Calculated properties

WNiP2 [P63/mmc]; r²SCAN+rVV10; total magnetic moment: 0.00 μB per formula unit
MnTc3O8 [C2/m]; r2SCAN (remark: the magnetic order is undecided); total magnetic moment: 0.55 μB per formula unit
YHg2 [P6/mmm]; r2SCAN; total magnetic moment: 0.2 μB per formula unit
BaMgH4 [Cmcm]; r2SCAN; total magnetic moment: 0.00 μB per formula unit
NaBaGeTaO6 [F-43m]; HSE06; total magnetic moment: 0.00 μB per formula unit
Ni2Pt3Ag [P4/mmm]; r2SCAN; total magnetic moment: 2.9 μB per formula unit
TiCoCu [P4/nmm]; mBEEF (remark: another spin order may be lower); total magnetic moment: 0.91 μB per formula unit
Cu2FeGeTe4 [I-42m]; r²SCAN+rVV10; total magnetic moment: 0.00 μB per formula unit